Computed values

Crystal & Symmetry & Theory & Result \\
\hline
Cu$_2$Hg$_2$S$_3$Te & Cm, no. 8 & DFT (PBEsol) & unit-cell volume (16 atoms) 360.4 Å³ \\
NaO2 & Immm & DFT (r2SCAN) & unit-cell volume 76.62 Å³; number of formula units Z 2 \\
LiMg2Mn3O8 & R3m & DFT (PBEsol) & unit-cell volume (hexagonal axes, 42 atoms) 412.2 Å³ \\
Pt$_2$LaSrAs$_2$ & P-3m1, no. 164 & DFT (r2SCAN) & unit-cell volume (Z = 1) 138.8 Å³ \\
CuIrTi$_4$ & P4/mmm, no. 123 & DFT (PBEsol) & unit-cell volume (Z = 1) 89.93 Å³ \\
LiBF$_4$ & I-4, no. 82 & DFT (r2SCAN) & unit-cell volume 176.3 Å³; number of formula units Z 2; volume per atom 14.69 Å³ \\
ZnIr$_5$Ti$_6$ & C2/m, no. 12 & DFT (r2SCAN) & unit-cell volume 358.6 Å³; number of formula units Z 2 \\
Ni$_3$PtFe$_3$Mn & Imm2, no. 44 & DFT (r2SCAN) & unit-cell volume (16 atoms) 195.2 Å³ \\
Ru$_6$Hf$_2$C & Fm-3m, no. 225 & MACE-MPA-0 (machine-learned potential) & unit-cell volume 517.4 Å³; number of atoms in the cell 36 \\
NbAlBa$_2$O$_6$ & Fm-3m, no. 225 & PBE+D3(BJ) & unit-cell volume 507.2 Å³; number of formula units Z 4; volume per atom 12.68 Å³ \\
GaFeMnW & P-43m, no. 215 & MACE-MPA-0 (machine-learned potential) & unit-cell volume 208.6 Å³; number of atoms in the cell 16 \\
SnSi3O8 & P3m1 & rigid-ion Morse (force field) & unit-cell volume 235.6 Å³; number of atoms in the cell 12 \\